Simulation summary

Nb₁₂ZnIn₃ (Pmmm)
functional: r2SCAN
spectral position of the reflectivity minimum: 490 nm
R_min at the reflectivity dip: 54 %

Sr₄Sn₃O₁₀ (I4/mmm)
functional: r2SCAN
dE_g/dP: 79.7 meV/GPa
calculated slope of E_g versus the natural logarithm of volume: -11.7 eV
calculated a_V (lowest direct gap): -12.2 eV
bulk modulus: 147 GPa